| Crystal | Symmetry | System | Method | Theoretical bandgap [eV] |
|---|---|---|---|---|
| ordered K₀.₅Na₀.₅BaBr₃ | No. 146 | - | r2SCAN+SOC | 5.0 |
| Tl₃Eu | No. 194 | - | r2SCAN+rVV10 | 0.0 |
| defect chalcopyrite cobalt thiogallate | - | - | GW (G₀W₀@r2SCAN) | 2.5 |
| InAg₅Sr | - | (100) thin film, ≈7 Å thick, Ag → Li substitution at the outermost Ag sites | r²SCAN | 0.0 |